Simulation summary

When trigonal NiPdRb₂H₆ (space group P3̄m1, trigonal) is calculated with DFT-r2SCAN, the density is 3.787 g/cm³, the mean distance to the nearest neighbour is 1.903 Å, the lattice constant a is 5.892 Å, the lattice constant c is 4.989 Å and the mean distance from the Rb site to its 18 nearest neighbours is 3.315 Å.
When tetragonal Ir₄RhY₅ (space group P4/mmm, tetragonal) is calculated with DFT-r2SCAN, the density is 11 g/cm³.
We ran DFT-r2SCAN on hexagonal InTi₂ (space group P6₃/mmc, hexagonal) (no spin) and found that its density is 6.34 g/cm³, its cohesive energy is 4.10 eV/atom and its states at Fermi level is 1.224 per eV per atom.
When PbZr2GeO8 (space group I-42m) is calculated with DFT-r2SCAN, the density is 7.16 g/cm³, the energy above competing phases is 43 meV/atom and the cohesive energy is 5.93 eV/atom.
When orthorhombic GeSiO₄ (space group Cmmm, orthorhombic) is calculated with DFT-PBEsol, the density is 5.286 g/cm³, the mean distance to the nearest neighbour is 1.809 Å, the lattice constant a is 6.062 Å, the lattice constant b is 6.129 Å, the lattice constant c is 2.785 Å and the mean distance from the Ge site to its 6 nearest neighbours is 1.881 Å.
We ran a learned potential on a-Si₀.₄Al₀.₃Sc₀.₁₇La₀.₁₃O₁.₇ and found that its density is 3.310 g/cm³, its number density is 74.505 atoms/nm³ and its mean coordination of the cations is 4.798.
We ran DFT-r2SCAN on tetragonal MoS₂ (space group P4₂/mnm, tetragonal) and found that its density is 4.795 g/cm³, its mean distance to the nearest neighbour is 2.381 Å, its lattice constant a is 5.839 Å, its lattice constant c is 3.251 Å and its mean distance from the S site to its 3 nearest neighbours is 2.385 Å. Experimentally, MoS2 (2H1, P63/mmc) has a density of 4.998 g/cm³ (calculated from cell data, X-ray).
When hexagonal Mn₃Ti₂Ge (space group P6₃/mmc, hexagonal) is calculated with DFT-r2SCAN, the density is 6.51 g/cm³, the cohesive energy is 4.11 eV/atom and the states at Fermi level is 0.58 per eV per atom.
When cubic Pd₅Se₈ (space group F4̄3m, cubic) is calculated with r2SCAN+rVV10, the density is 6.84 g/cm³, the energy above competing phases is 49 meV/atom, the cohesive energy is 3.66 eV/atom and the states at Fermi level is 0.33 per eV per atom.
We ran DFT-r2SCAN on Co₀.₅₉Fe₀.₂B₀.₂₁ amorphous alloy (remark: a learned potential made the glass) and found that its density is 8.063 g/cm³, its mean coordination is 12.195, its mean bond length is 2.414 Å and its formation energy is 0.013 eV/atom.
When Al is calculated with DFT-r2SCAN, the density is 2.83 g/cm³, the energy above competing phases is 0 meV/atom, the cohesive energy is 3.60 eV/atom and the states at Fermi level is 0.37 per eV per atom. Experimentally, Al (Fm-3m) has a density of 2698 kg/m³ (293 K) and a cohesive energy of 3.39 eV per atom (sublimation energy).
When IrBi2 (space group P21/c) is calculated with r2SCAN+rVV10, the density is 13.68 g/cm³, the energy above competing phases is -14 meV/atom, the cohesive energy is 4.29 eV/atom and the states at Fermi level is 0.07 per eV per atom.
When La2Ni4PdSb3 (space group P-4m2) is calculated with DFT-r2SCAN, the density is 8.42 g/cm³.
We ran DFT-r2SCAN on rhombohedral VCaO₂ (space group R3̄m, rhombohedral) and found that its density is 4.46 g/cm³, its energy above competing phases is 36 meV/atom and its cohesive energy is 5.83 eV/atom.
When tetragonal Al₂Y₅Ge (space group I4/mcm, tetragonal) is calculated with DFT-r2SCAN, the density is 4.54 g/cm³.
When NaLiNb2S4 (space group P-3m1) is calculated with DFT-HSE06, the density is 4.303 g/cm³, the mean distance to the nearest neighbour is 2.534 Å, the lattice constant a is 3.367 Å, the lattice constant c is 13.52 Å and the mean distance from the Nb site to its 6 nearest neighbours is 2.488 Å.
We ran a learned potential on a-Si₀.₇₅Sc₀.₂₅O₁.₈₇₅ and found that its density is 2.472 g/cm³, its number density is 68.698 atoms/nm³ and its mean coordination of the cations is 4.340.
We ran DFT-r2SCAN on stannite ZnCu₂GeS₄ (space group I4̄2m, tetragonal) and found that its density is 4.408 g/cm³, its mean distance to the nearest neighbour is 2.274 Å, its lattice constant a is 5.281 Å, its lattice constant c is 10.63 Å and its mean distance from S to its 4 nearest neighbours is 2.292 Å. In the lab, it shows a density of 4.354 g/cm³ (stannite, 300 K, X-ray) and a = 5.342 Å (reported as stannite, Cu/Zn disorder likely, X-ray diffraction).
We ran DFT-r2SCAN on orthorhombic Ir₆ZrSc₅ (space group Immm, orthorhombic) (remark: elastically unstable) and found that its density is 12.1 g/cm³.
When orthorhombic Cu₂CaO₃ (space group Cmmm, orthorhombic) is calculated with DFT-PBEsol, the density is 5.065 g/cm³, the mean distance to the nearest neighbour is 1.988 Å, the lattice constant a is 3.869 Å, the lattice constant b is 11.32 Å, the lattice constant c is 3.222 Å and the mean distance from the Ca site to its 8 nearest neighbours is 2.492 Å.
When FeCo4 (space group I4/m) is calculated with DFT-r2SCAN, the density is 8.80 g/cm³, the energy above competing phases is 84 meV/atom, the cohesive energy is 4.72 eV/atom and the states at Fermi level is 0.68 per eV per atom.
When tetragonal Fe₄HfP₂ (space group P4₂/mnm, tetragonal) is calculated with DFT-r2SCAN, the density is 8.71 g/cm³, the cohesive energy is 5.11 eV/atom and the states at Fermi level is 0.563 per eV per atom.
When triclinic GaBi₂AgO₅ (space group P1̄, triclinic) is calculated with r2SCAN+rVV10, the density is 8.35 g/cm³, the energy above competing phases is 73 meV/atom and the cohesive energy is 4.16 eV/atom.
We ran r2SCAN+rVV10 on a-Zn₀.₇₆Ga₀.₂₄O₁.₁₂ (remark: a learned potential made the glass) and found that its density is 5.374 g/cm³, its Young's modulus is 91.549 GPa, its mean coordination of the cations is 4.180, its mean bond length is 1.955 Å and its formation energy is -1.666 eV/atom.